| Compound | Space group | Theory | Remark | Result |
|---|---|---|---|---|
| Mg19SiN10Te2 | P63/mmc | r2SCAN | - | unit cell volume 945.9 Å³; number of atoms in the cell 64 |
| Ba2 Hf1 P4 Rh2 Ti1 | C222 | r2SCAN | - | unit cell volume (20 atoms) 429.8 Å³; volume per atom 21.49 Å³ |
| Mg2 S5 Zn3 | Imm2 | r2SCAN | - | unit cell volume 414.3 Å³; number of formula units Z 2; volume per atom 20.72 Å³ |
| PtNi4Al5 | P4/mmm | PET-OMat-S (machine-learned potential) | - | unit cell volume (Z = 1) 125.6 Å³ |
| Cu1 Ga1 Sr1 | Pnma | r2SCAN | - | unit cell volume (Z = 4) 260.9 Å³; volume per atom 21.74 Å³ |
| AuAg7 | Pmm2 | MACE-MPA-0 (machine-learned potential) | - | unit cell volume (Z = 1) 144.0 Å³ |
| α-NiMoO4 | - | r2SCAN+rVV10 | - | unit cell volume (48 atoms) 577.0 Å³; volume per atom 12.02 Å³ |
| C2 Ca1 F6 O6 S2 | R-3 | SevenNet-0+D3(BJ) (machine-learned potential) | - | unit cell volume (hexagonal axes) 787.7 Å³; number of atoms in the cell 51 |
| Ge1 Ir1 La1 | P4/nmm | r2SCAN+rVV10 | - | unit cell volume (Z = 2) 130.8 Å³ |
| Ti2PtNiGe2 | P-4m2 | optB88-vdW | - | unit cell volume (6 atoms) 98.99 Å³ |
| Ba3GeO5 | I4/mcm | SevenNet-0 (machine-learned potential) | - | unit cell volume (36 atoms) 649.9 Å³ |
| Ag3 Au3 In2 Sn1 | P3m1 | PBE | - | unit cell volume (9 atoms) 209.8 Å³ |
| Ga2 Mn1 Rh3 | P2/m | PBEsol | - | unit cell volume (Z = 1) 80.36 Å³ |
| Al1 Ga1 N1 P1 | Pmm2 | optB88-vdW | - | unit cell volume 61.83 Å³; number of formula units Z 1 |
| In5 O8 Sn1 | F-43m | r2SCAN+rVV10 | - | unit cell volume (Z = 4) 806.4 Å³ |
| NaNiTi2F11 | C2/m | PBE+U | - | unit cell volume 390.0 Å³; number of atoms in the cell 30 |
| MnFe5 | P1 | HSE06 | - | unit cell volume (Z = 1) 58.01 Å³ |
| H6 La1 Sc1 | R-3m | PET-OMat-S (machine-learned potential) | - | unit cell volume (hexagonal axes, Z = 3) 213.5 Å³ |
| Ba3Ru2O9 | R-3m | r2SCAN+U | - | unit cell volume (hexagonal axes, Z = 3) 578.8 Å³ |
| NaBeAs | P63/mmc | r2SCAN | - | unit cell volume (Z = 2) 112.0 Å³ |
| Al1 Cu1 Y2 | P4/mmm | HSE06 | - | unit cell volume 90.17 Å³; number of formula units Z 1 |
| Nb1 O4 Tl3 | Imm2 | MACE-MPA-0 (machine-learned potential) | - | unit cell volume (Z = 2) 385.0 Å³ |
| K2Ag2GeS4 | Fddd | r2SCAN | - | unit cell volume 1798 Å³; number of formula units Z 8 |
| O4 Si1 Sn1 | Cmmm | vdW-DF-cx | - | unit cell volume 122.9 Å³; number of formula units Z 2; volume per atom 10.24 Å³ |
| Be4 Cd1 S6 Sn1 | P2/m | HSE12s | doubtful: it relaxed to a cell whose proportions differ from the given one's by over 8% | unit cell volume (12 atoms) 194.9 Å³ |
| Cu3Au-type VIr3 | - | HSE12+SOC | - | unit cell volume 54.27 Å³; number of atoms in the cell 4 |
| La2 Ni2 O5 | C2/c | r2SCAN+U | - | unit cell volume (Z = 4) 458.3 Å³; volume per atom 12.73 Å³ |
| La2PoTe | P4/mmm | TM | - | unit cell volume (Z = 1) 137.4 Å³; volume per atom 34.35 Å³ |
| W3Rh5 | Amm2 | PET-OMat-S (machine-learned potential) | - | unit cell volume (Z = 2) 234.6 Å³; volume per atom 14.66 Å³ |
| CdI2-type HfSe2 | - | PBE+D3(BJ) | - | unit cell volume 72.62 Å³; number of atoms in the cell 3 |
| Co3 Cu3 Fe1 Nb1 | P-4m2 | PBEsol | - | unit cell volume 92.21 Å³; number of atoms in the cell 8 |
| Ir3 O8 Rh1 | Cmmm | r2SCAN | - | unit cell volume (24 atoms) 253.4 Å³ |